Simulation summary

| compound | symmetry | theory | remark | E<sub>f</sub> [eV atom⁻¹] |
|---|---|---|---|---|
| cubic RhRuScSb | #216 | r²SCAN | - | -0.70 |
| orthorhombic CuMgRbSe<sub>2</sub> | #67 | DFT-LDA | doubtful: it includes the strain energy of another functional's geometry | -0.85 |